Calculated properties

Task: estimate the r²SCAN+rVV10 result for CdPoAt (C2/m).
Answer: volume of the conventional unit cell 478.4 Å³, number of formula units Z 4 and volume per atom 39.87 Å³